Calculated properties

According to r2SCAN+rVV10, DyAsO4 (I41/amd) has a conventional cell volume (24 atoms) of 310.1 Å³.